Computed values

| compound | space group | system | functional | surface IP [eV] |
|---|---|---|---|---|
| SrZr(PO$_{4}$)$_{2}$ | No. 2 | (011) slab, top layer O (out of 3 O), then 2 O (out of 3 O) and O, from the bulk band edges | HSE06 | 9.10 |